| Compound | Space group | Case | Theory | Remark | Result |
|---|---|---|---|---|---|
| BaCuN | C2/c | holes | HSE06 + SOC | - | (S²σ/τ)_max at T = 300 K 4.4 ×10¹⁰ W/(m K² s); (S²σ/τ)_max at T = 600 K 11 ×10¹⁰ W/(m K² s); (S²σ/τ)_max at T = 900 K 17 ×10¹⁰ W/(m K² s) |
| Sr2Nb5O9 (strontium niobium oxide) | P4/mmm | O hopping between interstitial positions, path: the easiest | r2SCAN on a learned potential's paths | - | diffusion barrier 0.57 eV |
| ordered Cd0.75Hg0.25Se | I-42m | - | PBEsol | - | frequency of the lowest Γ-point optical mode (negative values denote imaginary frequencies) 31.76 cm^-1 |
| Nb2NiGa3 | P63/mmc | - | r²SCAN | - | number of 4d electrons per niobium atom in filled states 4.3; centroid of the occupied Nb 4d PDOS (EF = 0) -2.01 eV; number of 3d electrons per nickel atom in filled states 8.8; centroid of the occupied Ni 3d PDOS (EF = 0) -2.10 eV; number of 4s electrons per gallium atom in filled states 0.9; centroid of the occupied Ga 4s PDOS (EF = 0) -7.66 eV |
| interface of β-Ga1.5Al0.5O3 with β-AlGaO3 on β-Ga2O3(001) | - | - | a dielectric-dependent hybrid + SOC | this method failed a lab check: barrier for holes | VBO (first layer − the second layer) 0.159 eV |
| intermetallic Ba2MgAgAu | P4/nmm | - | r²SCAN | - | formation enthalpy -0.4 eV atom⁻¹ |
| AlPd gate electrode on a-HfO2 | - | - | r2SCAN with HSE06 band edges | a learned potential made the glass; doubtful | Schottky barrier to the valence band 4.01 eV |
| La3InSe2 (lanthanum indium selenide) | Immm | - | r2SCAN+rVV10 | - | number of 5p electrons per indium atom in filled states 2.2; centroid of the occupied In 5p PDOS (EF = 0) -0.85 eV; number of 4p electrons per selenium atom in filled states 4.5; centroid of the occupied Se 4p PDOS (EF = 0) -3.98 eV |